| Formula | Symmetry | Functional | Remark | Result |
|---|---|---|---|---|
| macedonite (PbTiO3) | - | PBE+U | - | cell volume (Z = 1) 64.65 Å³ |
| CaSc2Ni | P4/mmm | BEEF-vdW | - | cell volume (4 atoms) 94.80 Å³; volume per atom 23.70 Å³ |
| FeRuAu2O8 | I-4 | SevenNet-0 (machine-learned potential) | doubtful: it relaxed to a cell whose proportions differ from the given one's by over 8% | cell volume (Z = 2) 276.5 Å³; volume per atom 11.52 Å³ |
| Ge2InGaTe5 | P3m1 | rev-vdW-DF2 | - | cell volume (9 atoms) 254.1 Å³ |
| α-CoI2 | P-3m1 | r2SCAN+rVV10 | - | cell volume 91.77 Å³; number of formula units Z 1 |
| D019 Ti3Al | - | DFT-HSE06 | - | cell volume 131.4 Å³; number of atoms in the cell 8 |
| CaMg7O8 | P3m1 | vdW-DF3-opt2 | - | cell volume 201.2 Å³; number of formula units Z 1 |
| RbNbBr3Cl3 | R3m | r2SCAN+rVV10 | - | cell volume (hexagonal axes, 24 atoms) 790.8 Å³; volume per atom 32.95 Å³ |
| HfMoN2 | P-6m2 | PET-OMat-S (machine-learned potential) | - | cell volume 42.99 Å³; number of formula units Z 1; volume per atom 10.75 Å³ |
| Re3S5Se | P3m1 | r2SCAN+D3(BJ) | - | cell volume (9 atoms) 166.3 Å³; volume per atom 18.48 Å³ |
| WRu2Ni | P4/mmm | HSE12 | - | cell volume (Z = 1) 52.05 Å³ |
| PdTeSe | P3m1 | r2SCAN+rVV10 | - | cell volume 65.94 Å³; number of atoms in the cell 3; volume per atom 21.98 Å³ |